DFT results

We ran r²SCAN on tetragonal GaCo2Ge [P4/mmm] and found that its colour CIELAB (L*) is 76, its colour CIELAB (a*) is -2, its colour CIELAB (b*) is 2 and its colour CIELAB (C*) is 3.
We ran r²SCAN on orthorhombic Pd2LaCaGe4 [Amm2] and found that its colour CIELAB (L*) is 73, its colour CIELAB (a*) is 3, its colour CIELAB (b*) is 2 and its colour CIELAB (C*) is 4.
When BaCaSn6 [P-6m2] is calculated with r²SCAN, the colour CIELAB (L*) is 85, the colour CIELAB (a*) is 1, the colour CIELAB (b*) is 1 and the colour CIELAB (C*) is 1.
We ran r²SCAN on tetragonal GaMn2V2 [I4mm] and found that its colour CIELAB (L*) is 77, its colour CIELAB (a*) is -1, its colour CIELAB (b*) is 1 and its colour CIELAB (C*) is 1.